Within r²SCAN, averaged at 300 K, GeK2O4Zn (I-4) is found to have a mean hole effective mass m_h* of 6.53 m₀.